Calculated properties

According to a dielectric-dependent hybrid + spin-orbit coupling, the KTaO3–Ba0.5Ca0.5HfO3 heterointerface (substrate: Ba0.5Ca0.5HfO3(001)) (remark: this method failed a lab check: barrier for electrons) has a conduction band discontinuity ΔE_c (positive if higher in Ba0.5Ca0.5HfO3) of 2.032 eV. At the HSE06 + spin-orbit coupling level, the ZnSTe (62.5% Te)–CdS heterointerface (substrate: CdS(001)) shows a conduction band discontinuity ΔE_c (positive if higher in CdS) of -0.940 eV, a valence band discontinuity ΔE_v (positive if higher in ZnS0.375Te0.625) of 1.179 eV, a theoretical band gap E_g of ZnS0.375Te0.625 of 1.870 eV and a theoretical band gap E_g of CdS of 2.109 eV. At the HSE06 + spin-orbit coupling level, the Si0.46875Ge0.5Sn0.03125–SiGe (71.875% Ge) heterointerface (substrate: Si0.28125Ge0.71875(110)) shows a conduction band discontinuity ΔE_c (positive if higher in Si0.28125Ge0.71875) of 0.106 eV, a valence band discontinuity ΔE_v (positive if higher in Si0.46875Ge0.5Sn0.03125) of -0.092 eV, a theoretical band gap E_g of Si0.46875Ge0.5Sn0.03125 of 0.934 eV and a theoretical band gap E_g of Si0.28125Ge0.71875 of 0.948 eV. According to HSE06 + spin-orbit coupling, AlSb/In0.75Al0.25Sb on In0.375Ga0.625Sb(001) has a conduction band discontinuity ΔE_c (positive if higher in In0.75Al0.25Sb) of -0.375 eV, a valence band discontinuity ΔE_v (positive if higher in AlSb) of -0.390 eV, a theoretical band gap E_g of AlSb of 1.349 eV and a theoretical band gap E_g of In0.75Al0.25Sb of 0.584 eV. At the HSE06 + spin-orbit coupling level, the GaN–AlGaN (12.5% Al) heterointerface (substrate: GaN(10−10)) shows a conduction band discontinuity ΔE_c (positive if higher in Al0.125Ga0.875N) of 0.124 eV, a theoretical band gap E_g of GaN of 3.22 eV and a theoretical band gap E_g of Al0.125Ga0.875N of 3.42 eV. According to HSE06 + spin-orbit coupling, the SiGe (90.625% Ge)–Si heterointerface (substrate: Ge(001)) has a conduction band discontinuity ΔE_c (positive if higher in Si) of -0.774 eV, a valence band discontinuity ΔE_v (positive if higher in Si0.09375Ge0.90625) of 0.466 eV, a theoretical band gap E_g of Si0.09375Ge0.90625 of 0.776 eV and a theoretical band gap E_g of Si of 0.469 eV. According to HSE06 + spin-orbit coupling, the Cd0.5625Mg0.4375S0.375Se0.625–Cd0.3125Mg0.6875S0.875Te0.125 heterointerface (substrate: InP(001)) has a conduction band discontinuity ΔE_c (positive if higher in Cd0.3125Mg0.6875S0.875Te0.125) of 0.368 eV, a valence band discontinuity ΔE_v (positive if higher in Cd0.5625Mg0.4375S0.375Se0.625) of -0.033 eV, a theoretical band gap E_g of Cd0.5625Mg0.4375S0.375Se0.625 of 2.413 eV and a theoretical band gap E_g of Cd0.3125Mg0.6875S0.875Te0.125 of 2.748 eV. At the a dielectric-dependent hybrid + spin-orbit coupling level, the Sr0.5Ca0.5ZrO3–Sr0.5Ca0.5SnO3 heterointerface (substrate: Ba0.5Pb0.5TiO3(001)) (remark: this method failed a lab check: barrier for electrons) shows a conduction band discontinuity ΔE_c (positive if higher in Sr0.5Ca0.5SnO3) of -1.445 eV. At the a dielectric-dependent hybrid + spin-orbit coupling level, the K0.5Na0.5Ta0.75Sb0.25O3–Sr0.5Pb0.5Hf0.5Ge0.5O3 heterointerface (substrate: NdGaO3(001)) (remark: this method failed a lab check: barrier for electrons) shows a conduction band discontinuity ΔE_c (positive if higher in Sr0.5Pb0.5Hf0.5Ge0.5O3) of 0.916 eV. According to a dielectric-dependent hybrid + spin-orbit coupling, the NaTaO3–KTaO3 heterointerface (substrate: CaSnO3(001)) (remark: this method failed a lab check: barrier for electrons) has a conduction band discontinuity ΔE_c (positive if higher in KTaO3) of -0.408 eV. At the HSE06 + spin-orbit coupling level, the AlGaAs (6.25% Al)–AlGaAs (37.5% Al) heterointerface (substrate: GaAs(001)) shows a conduction band discontinuity ΔE_c (positive if higher in Al0.375Ga0.625As) of 0.260 eV, a valence band discontinuity ΔE_v (positive if higher in Al0.0625Ga0.9375As) of 0.179 eV, a theoretical band gap E_g of Al0.0625Ga0.9375As of 1.373 eV and a theoretical band gap E_g of Al0.375Ga0.625As of 1.812 eV. According to HSE06 + spin-orbit coupling, the GaN–AlN heterointerface (substrate: Al0.625Ga0.375N(10−10)) has a conduction band discontinuity ΔE_c (positive if higher in AlN) of 1.21 eV, a theoretical band gap E_g of GaN of 3.40 eV and a theoretical band gap E_g of AlN of 5.53 eV. Experiment gives the interface of GaN with AlN a conduction band offset of 2.05 eV (in size, (0001) face). At the HSE06 + spin-orbit coupling level, In0.3125Al0.6875As0.875Sb0.125/In0.4375Al0.125Ga0.4375As on InP(110) shows a conduction band discontinuity ΔE_c (positive if higher in In0.4375Al0.125Ga0.4375As) of -0.616 eV, a valence band discontinuity ΔE_v (positive if higher in In0.3125Al0.6875As0.875Sb0.125) of -0.084 eV, a theoretical band gap E_g of In0.3125Al0.6875As0.875Sb0.125 of 1.514 eV and a theoretical band gap E_g of In0.4375Al0.125Ga0.4375As of 0.814 eV. At the HSE06 + spin-orbit coupling level, the In0.1875Al0.8125As0.0625Sb0.9375–GaSb heterointerface (substrate: GaSb(001)) shows a conduction band discontinuity ΔE_c (positive if higher in GaSb) of -0.437 eV, a valence band discontinuity ΔE_v (positive if higher in In0.1875Al0.8125As0.0625Sb0.9375) of -0.353 eV, a theoretical band gap E_g of In0.1875Al0.8125As0.0625Sb0.9375 of 1.378 eV and a theoretical band gap E_g of GaSb of 0.589 eV. At the HSE06 + spin-orbit coupling level, the InGaAs (37.5% In)–Al0.875Ga0.125As0.6875Sb0.3125 heterointerface (substrate: InP(001)) shows a conduction band discontinuity ΔE_c (positive if higher in Al0.875Ga0.125As0.6875Sb0.3125) of 0.804 eV, a valence band discontinuity ΔE_v (positive if higher in In0.375Ga0.625As) of 0.116 eV, a theoretical band gap E_g of In0.375Ga0.625As of 0.602 eV and a theoretical band gap E_g of Al0.875Ga0.125As0.6875Sb0.3125 of 1.52 eV. According to HSE06 + spin-orbit coupling, the AlGaSb (37.5% Al)–InGaSb (6.25% In) heterointerface (substrate: InAs(001)) has a conduction band discontinuity ΔE_c (positive if higher in In0.0625Ga0.9375Sb) of -0.359 eV, a valence band discontinuity ΔE_v (positive if higher in Al0.375Ga0.625Sb) of -0.189 eV, a theoretical band gap E_g of Al0.375Ga0.625Sb of 1.064 eV and a theoretical band gap E_g of In0.0625Ga0.9375Sb of 0.516 eV. According to HSE06 + spin-orbit coupling, the In0.3125Ga0.6875As0.9375P0.0625–GaAs heterointerface (substrate: In0.125Al0.875As(001)) has a conduction band discontinuity ΔE_c (positive if higher in GaAs) of 0.226 eV, a valence band discontinuity ΔE_v (positive if higher in In0.3125Ga0.6875As0.9375P0.0625) of 0.00676 eV, a theoretical band gap E_g of In0.3125Ga0.6875As0.9375P0.0625 of 0.905 eV and a theoretical band gap E_g of GaAs of 1.14 eV. At the HSE06 + spin-orbit coupling level, Hg0.5Zn0.5Se/ZnS0.25Te0.75 on ZnS0.25Te0.75(001) shows a conduction band discontinuity ΔE_c (positive if higher in ZnS0.25Te0.75) of 1.36 eV, a valence band discontinuity ΔE_v (positive if higher in Hg0.5Zn0.5Se) of -0.389 eV, a theoretical band gap E_g of Hg0.5Zn0.5Se of 0.846 eV and a theoretical band gap E_g of ZnS0.25Te0.75 of 1.82 eV. According to HSE06 + spin-orbit coupling, In0.0625Al0.5Ga0.4375N/Al0.25Ga0.75N on GaN(0001) has a conduction band discontinuity ΔE_c (positive if higher in Al0.25Ga0.75N) of -0.084 eV, a theoretical band gap E_g of In0.0625Al0.5Ga0.4375N of 3.799 eV and a theoretical band gap E_g of Al0.25Ga0.75N of 3.683 eV. At the HSE06 + spin-orbit coupling level, the GaAsSb (62.5% Sb)–AlAs heterointerface (substrate: In0.625Al0.375P(110)) shows a conduction band discontinuity ΔE_c (positive if higher in AlAs) of 0.0610 eV, a valence band discontinuity ΔE_v (positive if higher in GaAs0.375Sb0.625) of 1.31 eV, a theoretical band gap E_g of GaAs0.375Sb0.625 of 0.578 eV and a theoretical band gap E_g of AlAs of 1.95 eV. According to HSE06 + spin-orbit coupling, the SiGe (18.75% Ge)–Ge heterointerface (substrate: Si(001)) has a conduction band discontinuity ΔE_c (positive if higher in Ge) of 0.337 eV, a valence band discontinuity ΔE_v (positive if higher in Si0.8125Ge0.1875) of -0.863 eV, a theoretical band gap E_g of Si0.8125Ge0.1875 of 0.980 eV and a theoretical band gap E_g of Ge of 0.455 eV. According to HSE06 + spin-orbit coupling, the Zn0.9375Mg0.0625S0.125Se0.875–HgZnSe (6.25% Hg) heterointerface (substrate: GaAs(001)) has a conduction band discontinuity ΔE_c (positive if higher in Hg0.0625Zn0.9375Se) of -0.177 eV, a valence band discontinuity ΔE_v (positive if higher in Zn0.9375Mg0.0625S0.125Se0.875) of -0.178 eV, a theoretical band gap E_g of Zn0.9375Mg0.0625S0.125Se0.875 of 2.43 eV and a theoretical band gap E_g of Hg0.0625Zn0.9375Se of 2.07 eV. At the a dielectric-dependent hybrid + spin-orbit coupling level, the PbHfO3–LaInO3 heterointerface (substrate: LaInO3(001)) (remark: this method failed a lab check: barrier for electrons) shows a conduction band discontinuity ΔE_c (positive if higher in LaInO3) of 0.796 eV.